We ran DFT-r2SCAN on hexagonal MoAl5 [P6_322] (at 600 K) and found that its third-order anharmonic force in classically sampled thermal configurations as a percent of the harmonic force is 19, its percentage of the inverse lifetime of heat-carrying phonons due to four-phonon collisions is 10 and its percentage of lattice thermal conductivity from wave-like tunnelling is 9. We ran DFT-r2SCAN on MgIn4SnS8 [R3m] (at 300 K) and found that its third-order anharmonic force in classically sampled thermal configurations as a percent of the harmonic force is 22, its percentage of the inverse lifetime of heat-carrying phonons due to four-phonon collisions is 9 and its percentage of lattice thermal conductivity from wave-like tunnelling is 10. When orthorhombic CaCl2 [Pnnm] (at 300 K) is calculated with r²SCAN+rVV10, the third-order anharmonic force in classically sampled thermal configurations as a percent of the harmonic force is 25, the percentage of the inverse lifetime of heat-carrying phonons due to four-phonon collisions is 22 and the percentage of lattice thermal conductivity from wave-like tunnelling is 9. When tetragonal Ag2ZnGeSe4 [I-4] (at 300 K) is calculated with DFT-r2SCAN, the third-order anharmonic force in classically sampled thermal configurations as a percent of the harmonic force is 23, the percentage of the inverse lifetime of heat-carrying phonons due to four-phonon collisions is 33 and the percentage of lattice thermal conductivity from wave-like tunnelling is 23. When orthorhombic Ag2MnSiSe4 [Pmn2_1] (at 300 K) is calculated with r²SCAN+rVV10, the third-order anharmonic force in classically sampled thermal configurations as a percent of the harmonic force is 22, the percentage of the inverse lifetime of heat-carrying phonons due to four-phonon collisions is 26 and the percentage of lattice thermal conductivity from wave-like tunnelling is 33. When rhombohedral ZnMnSn2O6 [R3] (at 300 K) is calculated with r²SCAN+U, the third-order anharmonic force in classically sampled thermal configurations as a percent of the harmonic force is 15, the percentage of the inverse lifetime of heat-carrying phonons due to four-phonon collisions is 10 and the percentage of lattice thermal conductivity from wave-like tunnelling is 5. We ran DFT-r2SCAN on hexagonal Mn3Ge [P63/mmc] (at 300 K) and found that its third-order anharmonic force in classically sampled thermal configurations as a percent of the harmonic force is 16, its percentage of the inverse lifetime of heat-carrying phonons due to four-phonon collisions is 12 and its percentage of lattice thermal conductivity from wave-like tunnelling is 6. When FeIn2TeSe3 [P1] (at 600 K) is calculated with r²SCAN+rVV10, the third-order anharmonic force in classically sampled thermal configurations as a percent of the harmonic force is 29, the percentage of the inverse lifetime of heat-carrying phonons due to four-phonon collisions is 20 and the percentage of lattice thermal conductivity from wave-like tunnelling is 6. When TaMnRuSn [F-43m] (at 600 K) is calculated with DFT-r2SCAN, the third-order anharmonic force in classically sampled thermal configurations as a percent of the harmonic force is 15, the percentage of the inverse lifetime of heat-carrying phonons due to four-phonon collisions is 7 and the percentage of lattice thermal conductivity from wave-like tunnelling is 1. When namansilite (NaMnSi2O6) (at 300 K) is calculated with r²SCAN+U, the third-order anharmonic force in classically sampled thermal configurations as a percent of the harmonic force is 14, the percentage of the inverse lifetime of heat-carrying phonons due to four-phonon collisions is 9 and the percentage of lattice thermal conductivity from wave-like tunnelling is 7. When orthorhombic yttrium chromite [Pnma] (at 300 K) is calculated with r²SCAN+U, the third-order anharmonic force in classically sampled thermal configurations as a percent of the harmonic force is 13, the percentage of the inverse lifetime of heat-carrying phonons due to four-phonon collisions is 6 and the percentage of lattice thermal conductivity from wave-like tunnelling is 4. We ran r²SCAN+rVV10 on hexagonal tungsten sulfoselenide [P-6m2] (at 300 K) and found that its third-order anharmonic force in classically sampled thermal configurations as a percent of the harmonic force is 12, its percentage of the inverse lifetime of heat-carrying phonons due to four-phonon collisions is 5 and its percentage of lattice thermal conductivity from wave-like tunnelling is 0.00. We ran r²SCAN+rVV10 on trigonal Ba2HOBr [P3m1] (at 300 K) and found that its third-order anharmonic force in classically sampled thermal configurations as a percent of the harmonic force is 21, its percentage of the inverse lifetime of heat-carrying phonons due to four-phonon collisions is 11 and its percentage of lattice thermal conductivity from wave-like tunnelling is 2. When tetragonal HgBeSe2 [I-42d] (at 300 K) is calculated with DFT-r2SCAN, the third-order anharmonic force in classically sampled thermal configurations as a percent of the harmonic force is 22, the percentage of the inverse lifetime of heat-carrying phonons due to four-phonon collisions is 26 and the percentage of lattice thermal conductivity from wave-like tunnelling is 8. When triclinic zinc metavanadate [P-1] (at 600 K) is calculated with DFT-r2SCAN, the third-order anharmonic force in classically sampled thermal configurations as a percent of the harmonic force is 21, the percentage of the inverse lifetime of heat-carrying phonons due to four-phonon collisions is 16 and the percentage of lattice thermal conductivity from wave-like tunnelling is 41. When triclinic AgCrF6 [P-1] (at 300 K) is calculated with r²SCAN+U, the third-order anharmonic force in classically sampled thermal configurations as a percent of the harmonic force is 19, the percentage of the inverse lifetime of heat-carrying phonons due to four-phonon collisions is 19 and the percentage of lattice thermal conductivity from wave-like tunnelling is 8.